First-principles data

Q: What does r²SCAN give for S migration by the vacancy mechanism in BAs [F-43m] (zinc-blende, on As's site, paired with a vacancy of As, charge 0) (remark: In r2SCAN the search met a form with two or more host atoms on other elements' sites, 4.0 eV under the path's top; The program warned of excitonic_instability at the lowest form or on the highest hop, so an electronic state may not be the lowest; At the highest saddle the closed shell isn't the lowest electronic state)?
A: The migration barrier (in all three dimensions) is 6.45 eV.

Q: What does HSE06 give for diffusion of interstitial Pt in La$_{2}$O$_{3}$ (lanthanum oxide) [No. 164] (hexagonal, q = +2)?
A: The migration barrier (within the (0 0 1) plane) is 2.00 eV.

Q: What does r²SCAN give for diffusion of interstitial vanadium in Ge (germanium) [No. 227] (diamond-cubic, q = +2, unpaired electrons: 3)?
A: The migration barrier (in all three dimensions) is 1.01 eV.

Task: estimate the HSE06 result for diffusion of interstitial vanadium in GeO$_{2}$ (germanium dioxide) [No. 152] (α-quartz, q = +2, unpaired electrons: 3).
Answer: migration barrier (along [0 0 1]) 0.31 eV

Task: estimate the r²SCAN result for V$_{\mathrm{O}}$-mediated C$_{\mathrm{O}}$ diffusion in TiO$_{2}$ (titanium dioxide) [No. 136] (rutile, q = 0) (remark: The test that the top is a first-order saddle didn't settle).
Answer: migration barrier (in all three dimensions) 1.47 eV and top of the highest hop in which the guest moves 1.17 eV

Task: estimate the HSE06 result for diffusion of interstitial La in ZnO (zinc oxide) [No. 186] (wurtzite, q = +3) (remark: In r2SCAN a form with the displaced host atom further from the guest, or the host further rearranged, lies up to 0.5 eV below the lowest compact form).
Answer: migration barrier (in all three dimensions) 1.27 eV

Task: estimate the r²SCAN result for diffusion of interstitial Zn in AlN (aluminum nitride) (wurtzite, q = +2) (remark: this method missed its lab check).
Answer: migration barrier (within the (0 0 1) plane) 0.79 eV

Q: What does HSE06 give for diffusion of interstitial Fe in ordered Si$_{0.5}$Ge$_{0.5}$ (ordered zinc-blende, q = 0, unpaired electrons: 2) (remark: The search reached its limit of time before it had tried every likely hop, so a lower path is likelier than usual)?
A: The migration barrier (in all three dimensions) is 0.82 eV.

Task: estimate the HSE06 result for diffusion of interstitial Ni in AlAs (aluminum arsenide) (zinc-blende, q = 0).
Answer: migration barrier (in all three dimensions) 0.48 eV

Task: estimate the RPA+ on r2SCAN's orbitals result for diffusion of interstitial He in InP (indium phosphide) (zinc-blende, q = 0).
Answer: migration barrier (in all three dimensions) 0.54 eV

Task: estimate the HSE06 result for V$_{\mathrm{Ga}}$ migration in Ga$_{2}$O$_{3}$ (gallium oxide) (β-phase, q = -3) (remark: In 90 sites r2SCAN's value is 1.57 eV, so it may not be converged with the cell's size; r2SCAN's value in the smaller cell, where this and the later corrections are taken, differs from the larger cell's by 0.43 eV; not checked against measurements).
Answer: migration barrier (one hop, over the shortest distance, 3.04 Å) 1.13 eV